First-principles data

r²SCAN+rVV10 predicts that triclinic C30H24CoN4O8 [P-1] has a field gradient Vzz (Co) of -13.9 ×10²¹ V/m², a field gradient's asymmetry (Co) of 0.56, a quadrupole coupling size (Co) of 141 MHz and a highest NQR line (Co) of 29.2 MHz. r²SCAN gives BaSr2Al2Sn2 [Immm] a field gradient Vzz (Ba) of -4.55 ×10²¹ V/m², a field gradient's asymmetry (Ba) of 0.69, a quadrupole coupling size (Ba) of 26.0 MHz, a highest NQR line (Ba) of 14.0 MHz, a field gradient Vzz (Sr) of 0.16 ×10²¹ V/m² and a field gradient's asymmetry (Sr) of 0.80. r²SCAN predicts that orthorhombic silver sulfide (Ag2S) [Cmcm] has a field gradient Vzz (S) of -1.47 ×10²¹ V/m², a field gradient's asymmetry (S) of 0.20, a quadrupole coupling size (S) of 2.46 MHz and a highest NQR line (S) of 1.24 MHz. r²SCAN predicts that tetragonal CuNi5Ti2 [I4/mmm] has a field gradient Vzz (Ti) of -0.47 ×10²¹ V/m², a field gradient's asymmetry (Ti) of 0.94, a quadrupole coupling size (Ti) of 2.81 MHz, a highest NQR line (Ti) of 0.545 MHz, a field gradient Vzz (Cu) of -1.72 ×10²¹ V/m² and a field gradient's asymmetry (Cu) of 0.00.